Computed values

compound  space group  system  functional  remark  result
IrBiBa₂O₆  Fm3̄m  -  r²SCAN  -  E_hull 26 meV per atom; E_coh per atom 4.95 eV per atom; DOS at EF 0.41 per eV per atom; γ_band 9.8 mJ/(mol K²); ρ 8.35 g cm⁻³; SOC-corrected formation energy -1.868 eV per atom
PdHfSi  Pnma  -  PBEsol+DMFT  -  Sommerfeld coefficient γ 0.396 mJ/(mol K²)
UCr₂Tl₃Te₆  C2/m  -  r2SCAN+rVV10  -  E_hull 29 meV per atom; E_coh per atom 3.50 eV per atom; DOS at EF 0.26 per eV per atom; γ_band 7.2 mJ/(mol K²); ρ 7.79 g cm⁻³; SOC-corrected formation energy -0.503 eV per atom
ZnPdPtTi  I4̄m2  in the unit cell of ScPtPdZn  PBEsol+DMFT  -  Sommerfeld coefficient γ 5.692 mJ/(mol K²)
ZnIr₃Cr₂  P4/mmm  -  r²SCAN  -  E_hull 18 meV per atom; E_coh per atom 5.22 eV per atom; DOS at EF 0.74 per eV per atom; γ_band 10.38 mJ/(mol K²); ρ 15.2 g cm⁻³; SOC-corrected formation energy -0.244 eV per atom
Heusler AlTiZr₂  -  -  r²SCAN  -  CV,m at 50 K 26.4 J/(mol K); CV,m at 100 K 61.6 J/(mol K); CV,m at 200 K 86.8 J/(mol K); CV,m at 298 K 93.6 J/(mol K); CV,m at 600 K 98.0 J/(mol K); CV,m at 1000 K 99.2 J/(mol K)
BaFeTeO6  P312  -  r2SCAN+U  Force constants that were fitted to randomly displaced supercells do give a clearly imaginary mode, which these waves may have missed  CV,m at 50 K 34.2 J/(mol K); CV,m at 100 K 74.7 J/(mol K); CV,m at 200 K 135.0 J/(mol K); CV,m at 298 K 170.1 J/(mol K); CV,m at 600 K 207.9 J/(mol K); CV,m at 1000 K 217.8 J/(mol K)
Ce4Fe3B6  R-3m  -  r²SCAN  -  E_hull 18 meV per atom; E_coh per atom 5.53 eV per atom; DOS at EF 0.64 per eV per atom; γ_band 19.6 mJ/(mol K²); ρ 7.34 g cm⁻³